First-principles data

Q: What does DFT (r2SCAN) give for Cu2ZnSiSe4 (I-42m)?
A: The maximum longitudinal piezoelectric stress coefficient is 0.00 C m⁻², the maximum longitudinal piezoelectric strain coefficient is 0.1 pC/N, the largest shear piezoelectric strain coefficient is 0.3 pC/N, the absolute hydrostatic piezoelectric constant dh is 0.0 pC/N, the maximum g33 over all directions is 0.5 mV m/N and the max. thickness-mode k² is 0.0 %.

Task: estimate the DFT (r2SCAN) result for W5Mo intermetallic (#65).
Answer: elastic constant C44 144 GPa, elastic constant C55 144 GPa and elastic constant C66 175 GPa

Q: What does DFT (r2SCAN) give for N on O's site next to a vacancy of La in hexagonal La2O3 (P-3m1) (remark: the host may rearrange around N_O–v_La(0); the host may rearrange around N_O(+3); N_O(+3) may not be converged)?
A: The pairing energy (positive if bound) for (N_{O}–V_{La})^{0} from N_{O}^{3+} + V_{La}^{3-} is 2.87 eV.

Q: What does DFT (r2SCAN) give for Li4Cu2GaGe (P-4m2)?
A: The wavelength of the reflectance dip is 420 nm and the dip reflectance is 9 %.